Simulation summary

According to LDA, BaCrF6 in Fm-3m (spins up-up-down) (remark: doubtful: it includes the strain energy of another functional's geometry) has an energy relative to the ferromagnetically initialized state of 3.461 meV per Cr atom.